Within DFT (r2SCAN), Rh3InTe5 (P2/m, monoclinic) is found to have a ρλ product along the least favorable axis of 87.2 ×10⁻¹⁶ Ω m².